Computed values

1. Cr2O3 (Ia-3): r²SCAN+U net magnetic moment μ 1.2 μB per atom